{"formula": "ordered Rb0.2K0.8Cl", "sg": "Pmmm", "xc": "r²SCAN+rVV10", "density ρ [g/cm^3]": 2.10, "cohesion energy [eV/atom]": 3.35}